crystal  space group  functional  CIELAB lightness L*  CIELAB a*  CIELAB b* (+ yellow, − blue)  colour coordinate C* (CIELAB)
orthorhombic strontium palladium silicide Sr₂PdSi₃  Fmmm  r2SCAN  66  4  1  4